With DFT-r2SCAN, we obtain for rutile tin(IV) oxide (space group P42/mnm) a closest approach in energy of the top valence band to the next lower band around the VBM of 0.63 eV, a minimum eigenvalue of the hole effective-mass tensor of 1.45 m_e, an effective hole mass m_h* along the direction of largest mass of 1.95 m_e, an energy separation between the VBM and the opposite-spin valence band edge of 0.00 eV and an energy separation between the highest and second-highest valence bands at the VBM k-point of 0.77 eV.